Ca1 Mg1 O2 (P4/nmm) | r2SCAN-L | unit cell volume: 100.6 Å³ | number of formula units Z: 2